First-principles data

N12 predicts that Nb4Co4InGa intermetallic in Pmc2_1 (superlattice with 2/2 periodicity) has an electronic DOS in a window of about ±0.4 eV centered on the Fermi energy of 0.682 states/eV per atom.
OFR2 gives TaCo7 intermetallic in Fm-3m an electronic DOS in a window of about ±0.4 eV centered on the Fermi energy of 0.954 states/eV per atom, a spin polarization near EF of -67.73 % and a largest local spin magnetic moment μ_spin of 2.009 μB.
r2SCAN gives Ti2TaW5 intermetallic in C2/m an electronic DOS in a window of about ±0.4 eV centered on the Fermi energy of 0.860 states/eV per atom, a Hill-averaged shear modulus GH of 74.19 GPa, a VRH Young's modulus of 201.9 GPa, a highest Γ-point phonon frequency of the simulation cell of 295.7 cm-1, an E_mix (ref. TiW3 and TiTa3, both Immm) of 8.851 meV atom⁻¹ and a Poisson's ratio νH in the Hill approximation of 0.361.
r2SCAN predicts that nitrogen incorporated on the carbon sublattice (N_C) (next to 3 Ta and 3 V) in titanium tantalum vanadium carbide TiTa2VC3 in R3m (substitution level 1/12) (remark: doubtful: the average over energy may be far from the value at the Fermi level itself, and can even change the other way) has an electronic DOS in a window of about ±0.4 eV centered on the Fermi energy of 0.504 states/eV per atom.